First-principles data

| compound | space group | theory | result |
|---|---|---|---|
| BaSi | Cmcm | PET-OMat-S (machine-learned potential) | volume of the unit cell (Z = 4) 255.8 Å³ |
| BaZnGa | C2/m | PET-OMat-S (machine-learned potential) | volume of the unit cell (12 atoms) 322.5 Å³ |
| Sn3CSi | R3m | DFT (LDA) | volume of the unit cell (hexagonal axes) 663.0 Å³; number of atoms in the cell 30 |
| Zr₄CN₃ | Pm3̄m | DFT (PBE) | volume of the unit cell (Z = 1) 98.81 Å³; volume per atom 12.35 Å³ |
| Ti₂Ag | I4/mmm | PET-OMAD-S (machine-learned potential) | volume of the unit cell (6 atoms) 99.16 Å³ |
| Ti₆LiAs₂ | P6̄2m | DFT (PBEsol) | volume of the unit cell (9 atoms) 138.5 Å³; volume per atom 15.39 Å³ |
| NiOsO₄ | Cmcm | DFT (r2SCAN) | volume of the unit cell 298.6 Å³; number of atoms in the cell 24 |
| chalcopyrite LiAlTe₂ | - | DFT (r2SCAN) | volume of the unit cell 482.7 Å³; number of atoms in the cell 16; volume per atom 30.17 Å³ |